HSE06 hybrid DFT gives NiCrP (P-62m, no. 189) a unit cell volume (Z = 3) of 109.3 Å³ and a volume per atom of 12.14 Å³.

PET-OMat-S (machine-learned potential) gives Ga4NAs2Bi (R3m, no. 160) a conventional cell volume (hexagonal axes, Z = 3) of 546.9 Å³.

r2SCAN meta-GGA predicts that Co2ReTi (Fm-3m, no. 225) has a unit cell volume (16 atoms) of 209.9 Å³.

r2SCAN meta-GGA predicts that Ga2Hf5C3 (R-3m, no. 166) has a unit cell volume (hexagonal axes, Z = 3) of 464.7 Å³.

HSE12s predicts that BiWO4 (Pnc2, no. 30) has a cell volume of 176.4 Å³, a number of atoms in the cell of 12 and a volume per atom of 14.70 Å³.

GGA-PBEsol gives ordered Zr0.5Ti0.5Si (Pmn2_1, no. 31) a volume of the unit cell (8 atoms) of 127.4 Å³.

r2SCAN meta-GGA predicts that Al6Pt5Lu3 (R-3m, no. 166) has a conventional cell volume (hexagonal axes) of 790.9 Å³ and a number of atoms in the cell of 42.

r2SCAN meta-GGA gives Mg2SiGeAs4 (I-4, no. 82) a volume of the conventional unit cell of 384.3 Å³ and a number of formula units Z of 2.

r2SCAN meta-GGA predicts that Mo5WV2Ta (Cmc2_1, no. 36) has a volume of the unit cell of 552.2 Å³ and a number of atoms in the cell of 36.

PET-OMAD-S (machine-learned potential) predicts that Pt5Ge (P-1, no. 2) has a unit cell volume of 90.20 Å³ and a number of atoms in the cell of 6.

r2SCAN meta-GGA gives Sn4Ga3 (C2/m, no. 12) a unit cell volume of 337.7 Å³ and a number of atoms in the cell of 14.

r2SCAN meta-GGA predicts that Cu2SiO3 (Imm2) has a cell volume V of 132.7 Å³ and a number of atoms in the cell of 12.

PET-OMAD-S (machine-learned potential) gives Au2ClBr (P4/mmm) a unit cell volume (4 atoms) of 78.17 Å³.

HSEsol predicts that CsEr2Ag3Te5 (Cmcm) has a volume of the conventional unit cell (Z = 4) of 1320 Å³.

r²SCAN+rVV10 predicts that YAuH4 (Cmmm, no. 65) has a volume of the conventional unit cell of 130.1 Å³, a number of atoms in the cell of 12 and a volume per atom of 10.84 Å³.

r2SCAN meta-GGA predicts that Sc2GeTe (R-3m, no. 166) has a cell volume (hexagonal axes, 12 atoms) of 280.7 Å³.

HISS+SOC gives Cs2O (R-3m) a unit cell volume (hexagonal axes, Z = 6) of 659.8 Å³.

GGA-PBEsol gives L12 LaPb3 (Pm-3m) a cell volume of 118.6 Å³ and a number of formula units Z of 1.

r2SCAN meta-GGA predicts that Ga7TiB8F32 (P1, no. 1) has a cell volume V (Z = 1) of 742.1 Å³.

LAK gives Mg2BaH6 (P4/mmm, no. 123) a cell volume V of 125.7 Å³, a number of atoms in the cell of 9 and a volume per atom of 13.97 Å³.

GGA-PBEsol gives NpSi3 (P4/mmm, no. 123) a unit-cell volume of 62.23 Å³ and a number of atoms in the cell of 4.

r²SCAN+rVV10 predicts that C8H7N3O3S (P-1, no. 2) has a unit-cell volume (Z = 2) of 432.5 Å³ and a volume per atom of 9.830 Å³.

r2SCAN meta-GGA gives BeW4B4 (C2/m, no. 12) a conventional cell volume (Z = 2) of 181.1 Å³.

GGA-PBE gives Mn4Se3Te (Pmm2, no. 25) a unit cell volume of 160.6 Å³ and a number of formula units Z of 1.

GGA-PBEsol gives In2AlGa3N6 (P31m, no. 157) a unit cell volume of 149.3 Å³ and a number of atoms in the cell of 12.

r²SCAN+rVV10 gives CrSBr (Pmmn, no. 59) a conventional cell volume of 133.2 Å³ and a number of atoms in the cell of 6.

optPBE-vdW predicts that SnCuZr2 (P4/mmm, no. 123) has a volume of the conventional unit cell of 80.14 Å³, a number of atoms in the cell of 4 and a volume per atom of 20.03 Å³.

r2SCAN meta-GGA gives Ir2ZnSe4 (Fd-3m, no. 227) a cell volume of 1158 Å³ and a number of atoms in the cell of 56.

r2SCAN meta-GGA gives defect chalcopyrite Al2CdSe4 a cell volume V (Z = 2) of 364.9 Å³.

GGA-PBEsol predicts that AuCa2N (R3m, no. 160) has a conventional cell volume (hexagonal axes, Z = 3) of 233.8 Å³.

r²SCAN+rVV10 predicts that BiNaTe2 (R-3m, no. 166) has a unit cell volume (hexagonal axes, Z = 3) of 387.2 Å³.

GGA-PBEsol predicts that Zr2Ta2WRe (C2/m) has a unit-cell volume of 223.6 Å³, a number of formula units Z of 2 and a volume per atom of 18.63 Å³.